| compound | space group | system | theory | remark | result |
|---|---|---|---|---|---|
| hexagonal Al₄SiC₄ | - | - | r²SCAN | - | average electron effective mass 0.34 m0 |
| ScNi₂Pb | Fm3̄m | - | HSE06 | - | min. optical phonon freq. at Γ (imag. as negative) 77.18 cm-1 |
| Zn3(AsO4)2 | P21/c | at 300 K | r²SCAN | - | median heat-carrier MFP 4.0 nm; median vg of heat-carrying phonons 2.1 km s⁻¹; median τph (heat carriers) 1.8 ps |
| CrTa₂O₆ | C2/m | - | r2SCAN+U shifted to the HSE06 gap | - | photon energy at which the direct absorption coefficient reaches 1 μm⁻¹ 3.01 eV; calculated E_onset − Eg 0.16 eV; direct absorption coefficient at 589 nm 0.00 per μm; maximum theoretical PV efficiency for a 0.5-micrometer-thick absorber (direct absorption only) 4.7 % |
| Sr3YB24 | Pmmm | - | r²SCAN | - | interband contribution to ε2 at 0.5 eV 9.0; interband contribution to ε2 at 0.75 eV 6.8; interband contribution to ε2 at 1 eV 5.4; interband contribution to ε2 at 1.25 eV 2.0; interband contribution to ε2 at 1.5 eV 0.97; interband contribution to ε2 at 2 eV 0.79 |
| Hf₆ZnGa₂ | P6̄2m | - | r²SCAN | - | 5d orbital population per Hf atom (occupied states) 3.1; occupied Hf 5d band center relative to the Fermi level -1.54 eV; 3d orbital population per Zn atom (occupied states) 9.9; occupied Zn 3d band center relative to the Fermi level -7.45 eV; 4s orbital population per Ga atom (occupied states) 1.1; occupied Ga 4s band center relative to the Fermi level -6.65 eV |
| Ca₂MnAs₂ | Ibam | at 300 K | r²SCAN | - | median heat-carrier MFP 35 nm; median vg of heat-carrying phonons 2.6 km s⁻¹; median τph (heat carriers) 11 ps |
| C₂H₅IN₆PbS | P2₁/c | - | r2SCAN+rVV10 shifted to the HSE06 gap | - | photon energy at which the direct absorption coefficient reaches 1 μm⁻¹ 3.90 eV; calculated E_onset − Eg 0.02 eV; photon energy at which the direct absorption coefficient reaches 10 μm⁻¹ 4.10 eV; direct absorption coefficient at 589 nm 0.00 per μm; maximum theoretical PV efficiency for a 0.5-micrometer-thick absorber (direct absorption only) 0.1 % |
| glassy SiO₂ | - | Si-site As | HSE06 | this method missed its lab check; a learned potential made the glass; HSE06 spreads holes too much in silica | standard deviation over sites of the vertical charge transition level above the VBM, charge +1 to 0 0.22 eV; standard deviation over sites of the vertical charge transition level above the VBM, charge 0 to +1 0.18 eV; standard deviation over sites of the vertical charge transition level above the VBM, charge 0 to -1 0.21 eV; standard deviation over sites of the vertical charge transition level above the VBM, charge -1 to 0 0.56 eV |
| La2Cu3Ga4Ge | P-4m2 | - | r²SCAN | - | Drude plasma energy ħΩ_p 4.53 eV; root-mean-square Fermi velocity 6.22 ×10⁵ m/s; ρ·λ 15.8 ×10⁻¹⁶ Ω m²; lowest free-carrier plasma energy 3.08 eV; largest principal value of ωp 5.11 eV; ρ0λ along the best axis 12.7 ×10⁻¹⁶ Ω m² |
| AgBiO2 | P21/m | - | r2SCAN+rVV10 and r2SCAN | - | electron polaron coupling constant α 1.25; Eb (electron polaron) 55 meV; electron polaron effective mass 0.60 m0; average LO phonon energy 43 meV |
| C₁₂H₁₂Cl₂N₂O₄S | P1̄ | - | r2SCAN+rVV10 | - | energy above the hull (EAH) 223 meV/atom; cohesion energy 4.82 eV/atom; calculated density 1.77 g cm⁻³ |
| MoRh₃ on a ZnO (101̄0) substrate | - | - | r2SCAN with HSE06 band edges | this method failed its lab check | Schottky barrier height for electrons 0.03 eV; Schottky barrier height for holes 2.47 eV |
| tetragonal lanthanum oxyfluoride | P4/nmm | at 600 K | r²SCAN | - | κL ∥ a (within one 100 nm grain) 3.5 W/mK; grain-interior phonon thermal conductivity parallel to b at 100 nm grain size 3.5 W/mK; lattice contribution to the thermal conductivity along c within one grain of size 100 nm 1.9 W/mK |
| HgCdTe₂ | I4̄2d | electron carriers | r2SCAN + SOC | The undoped crystal's own electrons and holes change the coefficient by 10 μV/K or more up to 10¹⁸ per cm³ at 600 K and up to 10¹⁸ at 900 K, and the second set's often at heavier doping and lower temperature too. Those values hang on the gap, and on giving electrons and holes the same relaxation time. r2SCAN usually makes a gap too narrow. HSE06 gives these bands a gap of 0.48 eV | maximum power factor per unit relaxation time (PF/τ) for Seebeck magnitudes ≥ 100 μV/K at room temperature 0.47 ×10¹⁰ W/(m K² s); maximum power factor per unit relaxation time (PF/τ) for Seebeck magnitudes ≥ 100 μV/K at 600 K 1.7 ×10¹⁰ W/(m K² s); maximum power factor per unit relaxation time (PF/τ) for Seebeck magnitudes ≥ 100 μV/K at 900 K 3.4 ×10¹⁰ W/(m K² s) |
| BaTiGe₂O₇ | C2 | at 300 K | r²SCAN | - | phonon frequency at which cumulative κ_lat reaches 50% of the total 74 cm-1; phonon frequency at which cumulative κ_lat reaches 90% of the total 286 cm-1 |